## Al6Ga2Mn (No. 189)
r2SCAN results
interband contribution to ε_2 at 3 eV: 21
interband contribution to ε_2 at 5 eV: 4.1